r²SCAN gives TiW (I4/mmm) a distance to the convex hull of 75 meV/atom, a cohesive energy (E_coh) of 6.30 eV/atom, a total density of states (TDOS) at EF of 1.32 per eV per atom, a γ_bare of 6.24 mJ/(mol K²), a ρ of 11.92 g/cm^3 and a spin-orbit-corrected formation energy per atom of 0.029 eV/atom.
r²SCAN gives Cr5Ge3C (P63/mcm) a distance to the convex hull of 61 meV/atom, a cohesive energy (E_coh) of 4.04 eV/atom, a total density of states (TDOS) at EF of 0.60 per eV per atom, a γ_bare of 12.60 mJ/(mol K²) and a ρ of 6.94 g/cm^3.
r²SCAN predicts that ScPd4Au4 (I4/mmm) has a distance to the convex hull of 7 meV/atom, a cohesive energy (E_coh) of 4.25 eV/atom, a total density of states (TDOS) at EF of 0.33 per eV per atom, a γ_bare of 7.11 mJ/(mol K²), a ρ of 14.17 g/cm^3 and a spin-orbit-corrected formation energy per atom of -0.470 eV/atom.
r2SCAN+rVV10 predicts that Sn4Te3Se (P2/c) has a distance to the convex hull of 22 meV/atom, a cohesive energy (E_coh) of 3.32 eV/atom, a total density of states (TDOS) at EF of 0.004 per eV per atom, a γ_bare of 0.064 mJ/(mol K²), a ρ of 6.39 g/cm^3 and a spin-orbit-corrected formation energy per atom of -0.299 eV/atom.
r²SCAN predicts that CaPt2Zn3 (Cmcm) has a distance to the convex hull of 57 meV/atom, a cohesive energy (E_coh) of 3.65 eV/atom, a total density of states (TDOS) at EF of 0.30 per eV per atom, a γ_bare of 4.26 mJ/(mol K²), a ρ of 9.63 g/cm^3 and a spin-orbit-corrected formation energy per atom of -0.654 eV/atom.
r²SCAN predicts that TmMn6Ga2Sn4 (P6/mmm) has a distance to the convex hull of 7 meV/atom, a total density of states (TDOS) at EF of 0.60 per eV per atom, a γ_bare of 18.3 mJ/(mol K²), a ρ of 7.90 g/cm^3 and a total magnetic moment without the 4f contribution of 0.00 μB per formula unit.
r²SCAN predicts that Mg2Pt9Sb (P4/mmm) has a distance to the convex hull of 24 meV/atom, a cohesive energy (E_coh) of 5.26 eV/atom, a total density of states (TDOS) at EF of 0.64 per eV per atom, a γ_bare of 18.0 mJ/(mol K²), a ρ of 17.08 g/cm^3 and a spin-orbit-corrected formation energy per atom of -0.469 eV/atom.
r²SCAN gives Sr3In11 (Immm) a distance to the convex hull of 7 meV/atom, a cohesive energy (E_coh) of 2.69 eV/atom, a total density of states (TDOS) at EF of 0.38 per eV per atom, a γ_bare of 12.6 mJ/(mol K²) and a ρ of 6.36 g/cm^3.
r²SCAN gives NbMnIr6 (P-6m2) a distance to the convex hull of 47 meV/atom, a cohesive energy (E_coh) of 6.97 eV/atom, a total density of states (TDOS) at EF of 0.55 per eV per atom, a γ_bare of 10.40 mJ/(mol K²), a ρ of 18.7 g/cm^3 and a spin-orbit-corrected formation energy per atom of -0.418 eV/atom.
r²SCAN predicts that V4ZnInC2 (P-6m2) has a distance to the convex hull of 9 meV/atom, a cohesive energy (E_coh) of 5.15 eV/atom, a total density of states (TDOS) at EF of 0.46 per eV per atom, a γ_bare of 8.72 mJ/(mol K²) and a ρ of 6.76 g/cm^3.
r²SCAN gives Fe2IrAl (F-43m) a distance to the convex hull of 93 meV/atom, a cohesive energy (E_coh) of 5.44 eV/atom, a total density of states (TDOS) at EF of 0.68 per eV per atom, a γ_bare of 6.44 mJ/(mol K²), a ρ of 10.73 g/cm^3 and a spin-orbit-corrected formation energy per atom of -0.420 eV/atom.
r²SCAN gives PdAg6Zn10 (P-31m) a distance to the convex hull of 95 meV/atom, a cohesive energy (E_coh) of 2.15 eV/atom, a total density of states (TDOS) at EF of 0.23 per eV per atom, a γ_bare of 9.2 mJ/(mol K²) and a ρ of 8.81 g/cm^3.
r²SCAN predicts that V11W2 (R-3m) has a distance to the convex hull of 77 meV/atom, a cohesive energy (E_coh) of 5.14 eV/atom, a total density of states (TDOS) at EF of 0.59 per eV per atom, a γ_bare of 18.2 mJ/(mol K²), a ρ of 8.53 g/cm^3 and a spin-orbit-corrected formation energy per atom of 0.046 eV/atom.
r²SCAN gives Ba3Al3Si2 (Cmcm) a distance to the convex hull of 46 meV/atom, a cohesive energy (E_coh) of 3.67 eV/atom, a total density of states (TDOS) at EF of 0.32 per eV per atom, a γ_bare of 5.92 mJ/(mol K²) and a ρ of 3.81 g/cm^3.
r²SCAN gives TiNbSb (Pnma) a distance to the convex hull of 69 meV/atom, a cohesive energy (E_coh) of 4.96 eV/atom, a total density of states (TDOS) at EF of 0.54 per eV per atom, a γ_bare of 3.81 mJ/(mol K²), a ρ of 7.55 g/cm^3 and a spin-orbit-corrected formation energy per atom of -0.410 eV/atom.
r²SCAN gives Mg3Pd12In (P4/mmm) a distance to the convex hull of 17 meV/atom, a cohesive energy (E_coh) of 4.01 eV/atom, a total density of states (TDOS) at EF of 0.85 per eV per atom, a γ_bare of 32.0 mJ/(mol K²) and a ρ of 9.88 g/cm^3.
r²SCAN predicts that Pd7CuSb2 (I4/mmm) has a distance to the convex hull of 86 meV/atom, a cohesive energy (E_coh) of 4.05 eV/atom, a total density of states (TDOS) at EF of 0.35 per eV per atom, a γ_bare of 8.3 mJ/(mol K²), a ρ of 10.17 g/cm^3 and a spin-orbit-corrected formation energy per atom of -0.273 eV/atom.
r²SCAN predicts that Y2Rh2Bi (P4/mbm) has a distance to the convex hull of 135 meV/atom, a cohesive energy (E_coh) of 5.06 eV/atom, a total density of states (TDOS) at EF of 0.57 per eV per atom, a γ_bare of 6.70 mJ/(mol K²), a ρ of 9.13 g/cm^3 and a spin-orbit-corrected formation energy per atom of -0.755 eV/atom.
r²SCAN predicts that YCo2B2C (I4/mmm) has a distance to the convex hull of 31 meV/atom, a cohesive energy (E_coh) of 6.02 eV/atom, a total density of states (TDOS) at EF of 0.40 per eV per atom, a γ_bare of 5.70 mJ/(mol K²) and a ρ of 6.20 g/cm^3.
r²SCAN predicts that TaV14Mo (Cmmm) has a distance to the convex hull of 51 meV/atom, a cohesive energy (E_coh) of 4.95 eV/atom, a total density of states (TDOS) at EF of 1.27 per eV per atom, a γ_bare of 48.0 mJ/(mol K²), a ρ of 7.40 g/cm^3 and a spin-orbit-corrected formation energy per atom of -0.010 eV/atom.
r²SCAN gives LaAu4Ga2Al (R-3m) a distance to the convex hull of 84 meV/atom, a cohesive energy (E_coh) of 3.88 eV/atom, a total density of states (TDOS) at EF of 0.34 per eV per atom, a γ_bare of 6.40 mJ/(mol K²), a ρ of 11.58 g/cm^3 and a spin-orbit-corrected formation energy per atom of -0.533 eV/atom.
r²SCAN predicts that CuAu2Sn4 (C2/m) has a distance to the convex hull of 15 meV/atom, a cohesive energy (E_coh) of 3.47 eV/atom, a total density of states (TDOS) at EF of 0.31 per eV per atom, a γ_bare of 5.11 mJ/(mol K²), a ρ of 9.82 g/cm^3 and a spin-orbit-corrected formation energy per atom of -0.079 eV/atom.
r²SCAN gives YZn2In (Pmma) a distance to the convex hull of 85 meV/atom, a cohesive energy (E_coh) of 2.76 eV/atom, a total density of states (TDOS) at EF of 0.33 per eV per atom, a γ_bare of 3.12 mJ/(mol K²) and a ρ of 6.88 g/cm^3.
r²SCAN predicts that TaV2Ir (P42/mmc) has a distance to the convex hull of 83 meV/atom, a cohesive energy (E_coh) of 6.58 eV/atom, a total density of states (TDOS) at EF of 0.51 per eV per atom, a γ_bare of 4.84 mJ/(mol K²), a ρ of 13.34 g/cm^3 and a spin-orbit-corrected formation energy per atom of -0.488 eV/atom.
r²SCAN gives Ca3VPd12 (P4/mmm) a distance to the convex hull of 36 meV/atom, a cohesive energy (E_coh) of 4.22 eV/atom, a total density of states (TDOS) at EF of 0.64 per eV per atom, a γ_bare of 24.3 mJ/(mol K²) and a ρ of 9.15 g/cm^3.
r²SCAN predicts that La8AgAl2 (Immm) has a distance to the convex hull of 83 meV/atom, a cohesive energy (E_coh) of 3.93 eV/atom, a total density of states (TDOS) at EF of 1.17 per eV per atom, a γ_bare of 30.4 mJ/(mol K²) and a ρ of 6.13 g/cm^3.
r2SCAN+rVV10 predicts that In15SnBi4 (P4/mmm) has a distance to the convex hull of 54 meV/atom, a cohesive energy (E_coh) of 2.63 eV/atom, a total density of states (TDOS) at EF of 0.43 per eV per atom, a γ_bare of 20.2 mJ/(mol K²), a ρ of 8.15 g/cm^3 and a spin-orbit-corrected formation energy per atom of 0.037 eV/atom.
r2SCAN+rVV10 predicts that CaPtBi (F-43m) has a distance to the convex hull of 47 meV/atom, a cohesive energy (E_coh) of 4.44 eV/atom, a total density of states (TDOS) at EF of 0.63 per eV per atom, a γ_bare of 4.47 mJ/(mol K²), a ρ of 9.73 g/cm^3 and a spin-orbit-corrected formation energy per atom of -0.752 eV/atom.
r2SCAN+rVV10 predicts that As2Te (P-3m1) has a distance to the convex hull of 51 meV/atom, a cohesive energy (E_coh) of 2.83 eV/atom, a total density of states (TDOS) at EF of 0.05 per eV per atom, a γ_bare of 0.39 mJ/(mol K²), a ρ of 6.16 g/cm^3 and a spin-orbit-corrected formation energy per atom of 0.048 eV/atom.
r²SCAN gives EuMg2FeH8 (P-3m1) a distance to the convex hull of 0.0 meV/atom, a cohesive energy (E_coh) of 2.84 eV/atom, a total density of states (TDOS) at EF of 0.05 per eV per atom, a γ_bare of 1.3 mJ/(mol K²) and a ρ of 4.01 g/cm^3.
r²SCAN predicts that La8Mg3Co2 (C2/m) has a distance to the convex hull of 90 meV/atom, a cohesive energy (E_coh) of 3.54 eV/atom, a total density of states (TDOS) at EF of 0.84 per eV per atom, a γ_bare of 25.7 mJ/(mol K²) and a ρ of 5.61 g/cm^3.
r²SCAN predicts that triclinic EuMo6S8 has a distance to the convex hull of 0.0 meV/atom, a cohesive energy (E_coh) of 5.03 eV/atom, a total density of states (TDOS) at EF of 0.73 per eV per atom, a γ_bare of 25.6 mJ/(mol K²) and a ρ of 5.78 g/cm^3.